First-principles data

At the r2SCAN level, Ti₂BiAs [P6₃/mmc] shows an elastic stiffness constant C11 of 165 GPa, an elastic stiffness constant C12 of 67.9 GPa, an elastic stiffness constant C13 of 78.8 GPa, an elastic stiffness constant C33 of 164 GPa and an elastic stiffness constant C44 of 95.2 GPa.
At the vdW-DF3-opt2 level, urea phase IV (CH₄N₂O) (at 1 GPa) shows a m_h* (harmonic average over directions) of 3.674 m_e.